formula  symmetry  functional  result
monoclinic zirconium phosphate sulfate  Cc  r2SCAN  formation energy from the elements -2.71 eV/atom
monoclinic Sr3Au3Ga8  C2/m  r2SCAN  Fermi-level density of states g(EF) in the presence of SOC 0.31 per eV per atom
tetragonal Sr2Au4SnSb3  P-4m2  r²SCAN+rVV10  maximum ρλ over the transport axes 32.9 ×10⁻¹⁶ Ω m²
TiNi2  Fd-3m  PBEsol  magnetic moment per atom 0.00 Bohr magnetons per atom
InGa3Se6  P1  r²SCAN+rVV10  formation energy from the elements -0.68 eV/atom
Y2PdPt4Si3  P-4m2  r2SCAN  C_abs/V of a small sphere in water (400–700 nm) 22 μm²/μm³; C_abs/V of a small sphere in water (700–1350 nm) 6.3 μm²/μm³
monoclinic Ca5YTe6  C2/m  r²SCAN+rVV10  average Bader volume per Ca atom 14.7 Å³; average Bader volume per Y atom 17.2 Å³; average Bader volume per Te atom 47.2 Å³
Zn(0001) on Ca-terminated CaZrO3(010)  -  r²SCAN+rVV10 with HSE06 band edges  n-SBH 1.90 eV